Calculated properties

When cubic NbBiRb2O6 (Fm-3m) is calculated with G0W0 from r²SCAN, the G0W0 Fermi surface complexity factor for electrons is 2.9, the G₀W₀ conduction-band effective mass in the light-mass direction is 0.26 m_e, the largest principal electron effective mass (G₀W₀) is 0.26 m_e, the assured electron complexity factor (G0W0) is 2.9 and the assured electron DOS mass mde from one-shot GW is 0.54 m_e.